formula; symmetry; case; functional; remark; result; measured
IrRu₂Si₃; P4/mmm; -; PBEsol+DMFT; -; electronic heat capacity coefficient γ 7.710 mJ/(mol K²); -
BaSrNiRh; R3m; -; r2SCAN+rVV10; -; "energy above hull 7 meV/atom; cohesive energy 3.87 eV/atom; states at Fermi level 0.59 per eV per atom; unenhanced Sommerfeld coefficient 5.52 mJ/(mol K²); density 5.10 g/cm³"; -
Ba2AlRuO6; Fm-3m; -; r²SCAN; -; "vibrational entropy (50 K) 10 J/(mol K); vibrational entropy (100 K) 43 J/(mol K); vibrational entropy (200 K) 127 J/(mol K); vibrational entropy (298 K) 199 J/(mol K); vibrational entropy (600 K) 353 J/(mol K); vibrational entropy (1000 K) 476 J/(mol K)"; -
L12 TiPd3; Pm-3m; -; PBEsol+DMFT; -; electronic heat capacity coefficient γ 4.012 mJ/(mol K²); -
AlNb; P6̄m2; -; PET-OMAD-S (machine-learned potential); -; "lowest optical phonon at the zone centre (negative if imaginary) 171.5 cm⁻¹; mean linear thermal expansion coefficient at 300 K 3.647 10⁻⁶/K; thermal expansion coefficient across the c axis at 300 K 4.508 10⁻⁶/K; thermal expansion coefficient along the c axis at 300 K 1.927 10⁻⁶/K; mean Grüneisen parameter at 300 K 0.677; heat capacity at constant pressure at 300 K 45.80 J/(mol K)"; -
AuRhCa; Imma; -; r²SCAN; -; "energy above hull 21 meV/atom; cohesive energy 4.23 eV/atom; states at Fermi level 0.69 per eV per atom; unenhanced Sommerfeld coefficient 4.86 mJ/(mol K²); density 9.81 g/cm³; formation energy with spin-orbit coupling -0.604 eV/atom"; -
Zn₂NiMg₂; C2/c; -; r²SCAN; -; "energy above hull 99 meV/atom; cohesive energy 2.33 eV/atom; states at Fermi level 0.35 per eV per atom; unenhanced Sommerfeld coefficient 4.10 mJ/(mol K²); density 5.01 g/cm³"; -
amorphous (PbO)₀.₅₈₈(Bi₂O₃)₀.₁₇₆(BaO)₀.₂₃₅; -; -; r2SCAN+rVV10; a learned potential made the glass; "vibrational entropy at 300 K 4.07 k_B per atom; zero-point energy 42.0 meV/atom"; -
W₂NbTa; Fm3̄m; -; PBEsol+DMFT; -; electronic heat capacity coefficient γ 6.600 mJ/(mol K²); -
Al₂CaSi₂O₈; P3̄c1; -; r²SCAN; -; "isochoric heat capacity (50 K) 21 J/(mol K); isochoric heat capacity (100 K) 73 J/(mol K); isochoric heat capacity (200 K) 153 J/(mol K); isochoric heat capacity (298 K) 207 J/(mol K); isochoric heat capacity (600 K) 280 J/(mol K); isochoric heat capacity (1000 K) 307 J/(mol K)"; Al2CaSi2O8 (anorthite, P-1): heat capacity 207 J/(mol K)
VNi; P4/mmm; -0.5% uniaxial strain along [001]; PBEsol+DMFT; -; electronic heat capacity coefficient γ 6.466 mJ/(mol K²); -
BiPdSbO6; P-31c; -; r²SCAN; -; "vibrational entropy (50 K) 16.2 J/(mol K); vibrational entropy (100 K) 50.4 J/(mol K); vibrational entropy (200 K) 120.6 J/(mol K); vibrational entropy (298 K) 181.8 J/(mol K); vibrational entropy (600 K) 315.9 J/(mol K); vibrational entropy (1000 K) 424.8 J/(mol K)"; -